Simulation summary

The (100) surface of Ba3SiO (space group Pnma) was studied in DFT-r2SCAN, where its surface semilocal ionisation energy equals 1.68 eV and its surface semilocal electron affinity equals 1.18 eV.

Within r2SCAN+rVV10, the (001) surface of Ba2Ta2O7 (space group Immm) is found to have a surface semilocal ionisation energy of 4.85 eV and a surface semilocal electron affinity of 2.15 eV.